{"compound": "Nb12VO12", "space_group": "Im-3m", "method": "r2SCAN", "unit cell volume (Z = 2) [Å³]": 609.0}
{"compound": "CaAuGa6", "space_group": "No. 123", "method": "r2SCAN", "unit cell volume (8 atoms) [Å³]": 156.2}
{"compound": "CdB21N21", "space_group": "No. 174", "method": "r2SCAN+D4", "unit cell volume (Z = 1) [Å³]": 500.5}
{"compound": "NiCu2Zn3", "space_group": "No. 123", "method": "r2SCAN", "unit-cell volume [Å³]": 73.36, "number of formula units Z": 1}
{"compound": "Cd2OTe", "space_group": "Pnma", "method": "PBE0-1/3", "unit-cell volume [Å³]": 361.7, "number of formula units Z": 4}
{"compound": "RbTi5O4Te2", "space_group": "No. 123", "method": "PBEsol", "volume of the unit cell (12 atoms) [Å³]": 205.8, "volume per atom [Å³]": 17.15}
{"compound": "Ti3TaGe2", "space_group": "P-3m1", "method": "r2SCAN", "volume of the conventional unit cell [Å³]": 94.90, "number of formula units Z": 1}
{"compound": "GeSi5", "space_group": "No. 156", "method": "GFN1-xTB (tight binding)", "volume of the unit cell [Å³]": 134.0, "number of formula units Z": 1, "volume per atom [Å³]": 22.33}
{"compound": "Rh2O3(II)-type diindium trioxide", "method": "MACE-MPA-0 (machine-learned potential)", "volume of the unit cell [Å³]": 256.2, "number of formula units Z": 4}
{"compound": "SrI2-type calcium dichloride", "method": "r2SCAN", "unit cell volume [Å³]": 601.2, "number of formula units Z": 8, "volume per atom [Å³]": 25.05}
{"compound": "Sb2O2Se", "space_group": "No. 139", "method": "r2SCAN", "unit cell volume (Z = 2) [Å³]": 168.6}
{"compound": "Dy2NiSn6", "space_group": "No. 65", "method": "r2SCAN", "cell volume [Å³]": 432.4, "number of formula units Z": 2}
{"compound": "B5P2Bi2Sb", "space_group": "No. 160", "method": "PBEsol", "volume of the unit cell (hexagonal axes, Z = 3) [Å³]": 483.4}
{"compound": "LuCuOTe", "space_group": "No. 129", "method": "SevenNet-0 (machine-learned potential)", "volume of the unit cell (8 atoms) [Å³]": 145.9}
{"compound": "cuspidine-type Nd4Al2O9", "method": "r2SCAN", "unit cell volume [Å³]": 906.0, "number of atoms in the cell": 60, "volume per atom [Å³]": 15.10}
{"compound": "YLuAl2O6", "space_group": "No. 155", "method": "MACE-MPA-0 (machine-learned potential)", "unit cell volume (hexagonal axes) [Å³]": 305.5, "number of atoms in the cell": 30}
{"compound": "CaSrZnBi2", "space_group": "No. 36", "method": "PET-OMat-S+D3(BJ) (machine-learned potential)", "cell volume V [Å³]": 626.2, "number of formula units Z": 4}
{"compound": "Ti2VW3N6", "space_group": "No. 44", "method": "MACE-MPA-0 (machine-learned potential)", "unit cell volume [Å³]": 230.3, "number of formula units Z": 2}
{"compound": "Ca3SrTaNbO9", "space_group": "No. 156", "method": "AM05", "unit cell volume (15 atoms) [Å³]": 225.2, "volume per atom [Å³]": 15.01}
{"compound": "Ti2Rh6B", "space_group": "Fm-3m", "method": "r2SCAN", "volume of the conventional unit cell (36 atoms) [Å³]": 481.0}
{"compound": "Sr3As4", "space_group": "No. 43", "method": "HSE06", "unit cell volume (56 atoms) [Å³]": 1610}
{"compound": "FeAl31O48", "space_group": "P1", "method": "r2SCAN", "volume of the unit cell (80 atoms) [Å³]": 668.8, "volume per atom [Å³]": 8.360}
{"compound": "CrO2(OH)", "space_group": "No. 1", "method": "r2SCAN", "unit cell volume (10 atoms) [Å³]": 109.5, "volume per atom [Å³]": 10.95}
{"compound": "delafossite copper(I) gallium oxide", "method": "r2SCAN+D4", "conventional cell volume (hexagonal axes, 12 atoms) [Å³]": 129.4}